DFT results

tetragonal La1 P2 Zn2 [No. 139] by DFT (PBEsol) => unit-cell volume 180.0 Å³, number of atoms in the cell 10
tetragonal Ag2 Mg1 Sn1 [No. 123] by DFT-LDA => cell volume V (4 atoms) 72.75 Å³
Ca2Mn2SbAs3 [Pmn21] by r2SCAN+rVV10 => unit cell volume 351.4 Å³, number of formula units Z 2
rhombohedral Li2 Sn2 Te3 [No. 166] by HSE06+D3 => unit cell volume (hexagonal axes) 560.1 Å³, number of formula units Z 3, volume per atom 26.67 Å³